Task: estimate the r2SCAN+rVV10 result for ZnTe (space group P42/mnm) (remark: has imaginary modes).
Answer: ω_max 221 cm^-1 and highest zone-center longitudinal optical phonon frequency 221 cm^-1
In the lab, ZnTe (zincblende, F-43m) shows a zone-centre LO phonon of 206 cm⁻¹ (single crystal, 298 K, Raman scattering).